r²SCAN+rVV10 run on TaN (10-10) [P-62m]/cubic ZnGa2O4 (111) finished: shortest distance across = 2.00 Å, interface dipole = 1.38 eV
r2SCAN run on Pd5Pt3 (R-3m) (remark: metallic, and in good metals electrons carry most of the heat) finished: electronic thermal conductivity by Wiedemann Franz at 300 K = 63 W/(m K), bulk over shear modulus = 3.43, longitudinal sound speed = 4.39 km/s, transverse sound speed = 2.01 km/s, mean sound speed = 2.27 km/s, Debye temperature = 273 K, minimum lattice thermal conductivity = 0.77 W/(m K)
r2SCAN run on Zr2Ru3In (P4/mmm) finished: permittivity at 633 nm (ε1) = 13, permittivity at 633 nm (ε2) = 20
HSE06 run on orthorhombic La3CrSe6 (No. 58) finished: computed band gap = 0.64 eV
r2SCAN run on HfFeGe (P4/nmm) finished: Curie temperature = 951 K, mean field temperature = 1720 K, Curie Weiss temperature = 1720 K, magnon bandwidth = 704 meV
r2SCAN run on NbRh3/AlGaAs2 (110) finished: interface energy = 0.33 J/m²
r2SCAN run on trigonal Ti2Si3C5 (No. 156), on the lattice of W2Si3C5 (remark: without LO-TO splitting) finished: highest zone-center phonon = 816 cm⁻¹
r2SCAN run on rhombohedral LaBiO3 (No. 161) finished: mean on site force constant (La) = 186 N/m, mean on site force constant (Bi) = 207 N/m, mean on site force constant (O) = 116 N/m